Calculated properties

r2SCAN with HSE06 band edges gives N at the O position (N_O) in wollastonite (CaSiO3) (P-1) (Wyckoff position 2i (0.27, 0.32, 0.28), at the chemical potential limit that most favours the defect) a defect formation energy at mid-gap of 1.69 eV.